DFT results

Crystal, Symmetry, Theory, Remark, Result
hexagonal KCr4S8, "P-6m2, no. 187", PBEsol, -, total magnetic moment 1.00 μB per formula unit
Ti2AlC MAX phase, P63/mmc, r²SCAN-L, -, net moment 0.00 μB/formula unit
C14H18N2Ni2O14, P-1, r²SCAN+U+rVV10, -, total magnetic moment 0.00 μB/formula unit
tetragonal PtNi4Cu5, "P4/mmm, no. 123", rev-vdW-DF2, another spin order may be lower, M_tot 1.21 μB per formula unit
orthorhombic Ba3Ta2O5N2, "Cmc2_1, no. 36", r²SCANh, -, net moment per formula unit 0.00 μB
monoclinic Sn2VO6, "C2/m, no. 12", r²SCAN+U+rVV10, the magnetic order is undecided, total spin moment 1.00 μB per formula unit
orthorhombic Fe5PtPdNi3, "Amm2, no. 38", HSE06, another spin order may be lower, net moment per formula unit 18.40 μB
CrF3, R-3c, LDA, other calculations of this phase find no net moment, total magnetic moment per formula unit 3.0 μ_B
tetragonal Cu2Mn2PAs, "P4mm, no. 99", LDA, -, total spin moment per formula unit 0.03 μB
monoclinic MnAsS4, "C2/m, no. 12", r²SCAN+rVV10, -, total magnetic moment per formula unit 2.24 μ_B
L10 MnPd, "P4/mmm, no. 123", PBEsol, -, M_tot 0.00 μB per formula unit
rhombohedral Tl3(HPO3)(OH), "R3, no. 146", r²SCAN+rVV10, -, net moment 0.00 μB/formula unit
monoclinic Rb2KUBr6, "C2/m, no. 12", r²SCAN+U, -, magnetic moment per formula unit 3.0 μB
β-CsBiS2, "P2_1/c, no. 14", HSEsol, -, net moment per formula unit 0.00 μB
rhombohedral GaCoF6, "R-3, no. 148", LDA, another spin order may be lower, total spin moment 3.99 μB/formula unit
CrGeS3, R-3, r²SCAN+rVV10, -, magnetic moment 0.00 μB/formula unit
tetragonal BiFeCl4, "P4/nnc, no. 126", r2SCAN, -, net moment per formula unit 0.00 μB
tetragonal NiRh4CuAl2, "P4/mmm, no. 123", r2SCAN, -, magnetic moment per formula unit 2.38 μB
trigonal Cs2ZrF6, "P-3m1, no. 164", r²SCAN0, -, total magnetic moment per formula unit 0.00 μ_B
cubic K2TaRuO6, "Fm-3m, no. 225", SCAN, "not the ground state; doubtful: the run may have ended in a false, metastable or unconverged electronic or spin state", magnetic moment 0.00 μB per formula unit
rhombohedral Y3Cu3P4, "R-3m, no. 166", r2SCAN, -, magnetic moment 0.00 μB/formula unit
K5Ag3F12, P-1, r2SCAN, the magnetic order is undecided, magnetic moment per formula unit 0.05 μB
SrMnTc2O6, Pmn21, r²SCAN+U, -, magnetic moment per formula unit 0.00 μB
ZrI2, Pmn21, r²SCAN+D3, -, total magnetic moment 0.00 μB/formula unit